Simulation summary

When Li6AuCd5 (Immm) is calculated with r2SCAN meta-GGA, the real part of the dielectric constant at a wavelength of 633 nm is -21 and the dielectric loss factor ε″ at 633 nm wavelength is 13.